DFT results

compound & space group & method & remark & result \\
\hline
intermetallic U2Co2Al & No. 127 & r2SCAN & - & largest atomic moment 1.59 μB; magnetisation 0.42 T; size of the spin polarisation at Fermi level 11 % \\
CsTcO(OH)F2 & No. 62 & r2SCAN & - & largest atomic moment 1.47 μB; magnetisation 0.00 T; lead of parallel spins over the best other order -211 meV per magnetic atom \\
copper oxide (Cu3O4) & No. 12 & r2SCAN+rVV10 & - & largest atomic moment 0.86 μB; magnetisation 0.00 T \\
lithium iron tungsten oxide (Li4Fe3WO8) & No. 5 & r2SCAN+U & - & largest atomic moment 3.41 μB; magnetisation 0.00 T; lead of parallel spins over the best other order -12 meV per magnetic atom \\
NbMn6Al2Ge4 & P6/mmm & r2SCAN & - & largest atomic moment 2.43 μB; magnetisation 0.80 T; size of the spin polarisation at Fermi level 4 %; lead of parallel spins over the best other order 5 meV per magnetic atom \\
manganese iron fluoride (MnFeF6) & No. 12 & r2SCAN+U & - & largest atomic moment 4.08 μB; magnetisation 0.33 T; lead of parallel spins over the best other order -37.9 meV per magnetic atom \\
scandium chromium boride (ScCrB4) & No. 65 & PBE & - & largest atomic moment 0.80 μB; magnetisation 0.00 T; size of the spin polarisation at Fermi level 0.0 %; lead of parallel spins over the best other order -35.7 meV per magnetic atom \\
KEuMn2O6 & P4/mmm & r2SCAN & the magnetic order is undecided & largest atomic moment 6.07 μB; magnetisation 0.65 T; size of the spin polarisation at Fermi level 98 % \\
intermetallic SrCu2Be3 & No. 191 & r2SCAN & - & largest atomic moment 0.09 μB; magnetisation 0.11 T; size of the spin polarisation at Fermi level 45 % \\
vanadium oxide (V6O13) & No. 12 & r2SCAN & - & largest atomic moment 0.75 μB; magnetisation 0.22 T; size of the spin polarisation at Fermi level 100 % \\
iron molybdenum oxide (Fe2MoO6) & No. 5 & r2SCAN+U & - & largest atomic moment 3.62 μB; magnetisation 0.00 T; lead of parallel spins over the best other order -256 meV per magnetic atom \\
CrICl & C2/c & r2SCAN+U & - & largest atomic moment 3.49 μB; magnetisation 0.00 T; lead of parallel spins over the best other order -6 meV per magnetic atom \\